Computed values

crystal  symmetry  functional  CIE 1976 lightness  redness (a*)  CIELAB b*  CIE 1976 a,b chroma
Ba2PdPt2  C2/c  r2SCAN  72  1  2  2
orthorhombic Mg6Au5Ge  Cmmm, No. 65  r2SCAN  94  0.00  0.00  0.00
cubic RuGe  Pm-3m, No. 221  r2SCAN  74  0.00  -9  9
tetragonal Zr2Pd9Bi  P4/mmm, No. 123  r2SCAN  82  -4  -2  4
orthorhombic Sc2Zn5Ga  Cmcm, No. 63  r2SCAN  77  4  9  10
hexagonal Ba2Ni  P6_3mc, No. 186  r2SCAN+rVV10  75  -1  -2  3
rhombohedral Sc3MgNi4  R-3m, No. 166  r2SCAN  69  7  2  7
tetragonal TiTaPdCu  P4mm, No. 99  r2SCAN  80  -1  3  4
Sc3CoAl3Ge2  P-62m  r2SCAN  75  1  -3  3
HfZr2TiN  P4/mmm  r2SCAN  75  1  3  3
triclinic Au6GaGe  P-1, No. 2  r2SCAN  85  0.00  2  2
tetragonal Hf2Rh4Pt2B  I4/mmm, No. 139  r2SCAN  76  2  -3  3
orthorhombic Ce2PaO6  Immm, No. 71  r2SCAN  48  0.00  -5  5
orthorhombic Nb2PtN  Cmcm, No. 63  r2SCAN  81  1  2  3
tetragonal BaRu4B4  P4_2/n, No. 86  r2SCAN  76  2  0.00  2
orthorhombic TiMo15  Cmmm, No. 65  r2SCAN  82  0.00  1  1
tetragonal La2Rh3IrSn4  P-4m2, No. 115  r2SCAN  75  -1  4  4
orthorhombic W2RhPt  Pmm2, No. 25  r2SCAN  78  1  -1  2
tetragonal La2Pd4PtSn3  P-4m2, No. 115  r2SCAN  77  -2  7  8
Y3Rh5Ga2  P4/mbm  r2SCAN  78  0.00  16  16
orthorhombic CaBi2F11  Ibam, No. 72  r2SCAN  26  -4  -11  12
hexagonal FeCoP  P-62m, No. 189  r2SCAN  78  0.00  0.00  0.00
Sc4Pd2ZnAl  R-3m  r2SCAN  67  4  -2  4
tetragonal SrNi2Ga2  P4/nmm, No. 129  r2SCAN  83  0.00  8  8